At the r2SCAN meta-GGA level, bismuth oxide (Bi13O20) (I23) shows a depth of the opposite-spin VBM below the overall VBM of 0.68 eV and an energy of the other spin channel's band edge above the conduction band minimum of 1.33 eV. At the r2SCAN meta-GGA level, francium rubidium ytterbium fluoride (Fr2RbYbF6) (Fm-3m) shows a depth of the opposite-spin VBM below the overall VBM of 0.97 eV and an energy of the other spin channel's band edge above the conduction band minimum of 3.39 eV. At the r2SCAN+U level, CaNiF4 (C2/c) shows a depth of the opposite-spin VBM below the overall VBM of 0.09 eV and an energy of the other spin channel's band edge above the conduction band minimum of 0.98 eV. According to r2SCAN meta-GGA, rubidium cerium ruthenium hydride (RbCeRuH6) (F-43m) has a depth of the opposite-spin VBM below the overall VBM of 0.49 eV and an energy of the other spin channel's band edge above the conduction band minimum of 0.73 eV. At the r2SCAN meta-GGA level, Yb4Ge3O9F6 (Cmcm) shows a depth of the opposite-spin VBM below the overall VBM of 0.18 eV and an energy of the other spin channel's band edge above the conduction band minimum of 3.78 eV. At the r2SCAN+U level, cesium vanadium tungsten oxide (Cs2VW3O12) (R-3m) shows a depth of the opposite-spin VBM below the overall VBM of 1.77 eV and an energy of the other spin channel's band edge above the conduction band minimum of 0.32 eV. According to r2SCAN+U, Li4Cu3MnP4O16 (Pm) has a depth of the opposite-spin VBM below the overall VBM of 1.10 eV and an energy of the other spin channel's band edge above the conduction band minimum of 3.44 eV. At the r2SCAN meta-GGA level, GdMo2SbO9 (C2/c) shows a depth of the opposite-spin VBM below the overall VBM of 0.00 eV and an energy of the other spin channel's band edge above the conduction band minimum of 0.02 eV. According to r2SCAN+U, MgSnVF6 (P-31c) has a depth of the opposite-spin VBM below the overall VBM of 2.45 eV and an energy of the other spin channel's band edge above the conduction band minimum of 0.14 eV. At the r2SCAN+U level, barium iron indium oxide (BaFe4InO7) (P2_1) shows a depth of the opposite-spin VBM below the overall VBM of 0.02 eV and an energy of the other spin channel's band edge above the conduction band minimum of 0.16 eV. According to r2SCAN+rVV10, C22H34Co2N2O20 (P-1) has a depth of the opposite-spin VBM below the overall VBM of 0.71 eV and an energy of the other spin channel's band edge above the conduction band minimum of 0.16 eV. At the r2SCAN+rVV10 level, GdCs3P2S8 (P2_1) shows a depth of the opposite-spin VBM below the overall VBM of 0.03 eV and an energy of the other spin channel's band edge above the conduction band minimum of 0.21 eV. At the r2SCAN meta-GGA level, americium tungsten oxide (Am6WO12) (R-3) shows a depth of the opposite-spin VBM below the overall VBM of 3.01 eV and an energy of the other spin channel's band edge above the conduction band minimum of 1.00 eV. At the r2SCAN meta-GGA level, ruthenium iridium fluoride (RuIrF6) (R-3) shows a depth of the opposite-spin VBM below the overall VBM of 0.25 eV and an energy of the other spin channel's band edge above the conduction band minimum of 0.94 eV. According to r2SCAN+U+rVV10, cesium calcium titanium chloride (CsCaTiCl6) (C2) has a depth of the opposite-spin VBM below the overall VBM of 1.90 eV and an energy of the other spin channel's band edge above the conduction band minimum of 0.64 eV. According to r2SCAN+rVV10, potassium lithium europium chloride (K2LiEuCl6) (Fm-3m) has a depth of the opposite-spin VBM below the overall VBM of 0.17 eV and an energy of the other spin channel's band edge above the conduction band minimum of 4.04 eV. At the r2SCAN+rVV10 level, sodium lithium plutonium selenide (Na3LiPu2Se6) (C2/m) shows a depth of the opposite-spin VBM below the overall VBM of 0.52 eV and an energy of the other spin channel's band edge above the conduction band minimum of 1.46 eV. At the r2SCAN+U level, silver plutonium oxide (Ag2PuO4) (Cmmm) shows a depth of the opposite-spin VBM below the overall VBM of 0.04 eV and an energy of the other spin channel's band edge above the conduction band minimum of 0.52 eV. At the r2SCAN meta-GGA level, V2EuPoO8 (I-4m2) shows a depth of the opposite-spin VBM below the overall VBM of 3.29 eV and an energy of the other spin channel's band edge above the conduction band minimum of 0.24 eV. According to r2SCAN meta-GGA, YbBaSi4N7 (P6_3mc) has a depth of the opposite-spin VBM below the overall VBM of 0.03 eV and an energy of the other spin channel's band edge above the conduction band minimum of 3.12 eV. At the r2SCAN+rVV10 level, EuHI (P4/nmm) shows a depth of the opposite-spin VBM below the overall VBM of 2.30 eV and an energy of the other spin channel's band edge above the conduction band minimum of 0.44 eV. According to r2SCAN+U, francium tungsten fluoride (Fr2WF6) (I4/mmm) has a depth of the opposite-spin VBM below the overall VBM of 3.58 eV and an energy of the other spin channel's band edge above the conduction band minimum of 1.01 eV. At the r2SCAN+rVV10 level, Fr2NbIBr5 (I4mm) shows a depth of the opposite-spin VBM below the overall VBM of 1.34 eV and an energy of the other spin channel's band edge above the conduction band minimum of 0.45 eV. At the r2SCAN+rVV10 level, K3CmBr6 (P21/c) shows a depth of the opposite-spin VBM below the overall VBM of 0.36 eV and an energy of the other spin channel's band edge above the conduction band minimum of 1.17 eV.